Calculated properties

tetragonal Co2CuGa3 (P4/mmm) was studied in DFT-r2SCAN, where its reflectance (450 nm) equals 42 %, its reflectance (550 nm) equals 49 %, its reflectance (633 nm) equals 50 % and its reflectance (650 nm) equals 51 %.
C14H8Cl2O2 (P2/c) was studied in r²SCAN+rVV10, where its elastic constant (C11) equals 17.5 GPa, its elastic constant (C12) equals 7.6 GPa, its elastic constant (C13) equals 14.0 GPa, its elastic constant (C22) equals 16.5 GPa, its elastic constant (C23) equals 8.8 GPa and its elastic constant (C33) equals 36.4 GPa.
wolframite-type GaTaO4 (P2/c) was studied in DFT-r2SCAN, where its electron density of states mass equals 1.7 m_e, its effective density of conduction states at 300 K equals 5.4e+19 per cm³, its distance to the next conduction band equals 0.02 eV, its hole mass equals 2.7 m_e, its hole density of states mass equals 7.3 m_e and its effective density of valence states at 300 K equals 5e+20 per cm³.
Within DFT-r2SCAN, orthorhombic Er2HfS5 (Pnma) (remark: 4f levels left out) is found to have an energy above hull of 25 meV/atom, a density of 7.05 g/cm³ and a formation energy with spin-orbit coupling of -2.147 eV/atom.